Calculated properties

HfPtAl [No. 190] | DFT-r2SCAN | theoretical density 12.77 g/cm3 | energy above the convex hull of competing phases -77 meV per atom | cohesive energy of the solid 6.33 eV/atom | total density of states (TDOS) at EF 0.56 per eV per atom
zinc-blende TiC [F-43m] | DFT-r2SCAN | theoretical density 3.79 g/cm3 | cohesive energy of the solid 6.46 eV/atom [experiment: TiC (Fm-3m): density = 4.902 g/cm³ (pycnometer); TiC (NaCl type, Fm-3m): cohesive energy = 7.33 eV per atom]
SrRuO3 [No. 62] | DFT-r2SCAN | theoretical density 6.48 g/cm3 [experiment: density = 6.484 g/cm³ (orthorhombic)]
Hf2TaC3 [No. 164] | DFT-r2SCAN | theoretical density 13.27 g/cm3 | energy above the convex hull of competing phases 3 meV per atom | cohesive energy of the solid 8.24 eV/atom | total density of states (TDOS) at EF 0.21 per eV per atom
Ti4TaIr3 [No. 229] | DFT-r2SCAN | theoretical density 12.98 g/cm3 | energy above the convex hull of competing phases 21 meV per atom | cohesive energy of the solid 6.79 eV/atom | total density of states (TDOS) at EF 0.44 per eV per atom
Pd4H3 [No. 221] | DFT (LDA) | theoretical density 11.15 g/cm3 | energy above the convex hull of competing phases 9 meV per atom | total density of states (TDOS) at EF 0.32 per eV per atom
Sr3Cu2Si3 [No. 63] | DFT-r2SCAN | theoretical density 4.13 g/cm3 | energy above the convex hull of competing phases 59 meV per atom | cohesive energy of the solid 3.79 eV/atom | total density of states (TDOS) at EF 0.51 per eV per atom
Al2RhO5 [No. 2] | DFT-r2SCAN | theoretical density 4.77 g/cm3 | energy above the convex hull of competing phases 141 meV per atom | cohesive energy of the solid 5.64 eV/atom